DFT results

Calculations on Mg3V2Se8 [R-3m] with HSE06 hybrid DFT yield a volume of the unit cell (hexagonal axes) of 978.8 Å³ and a number of atoms in the cell of 39.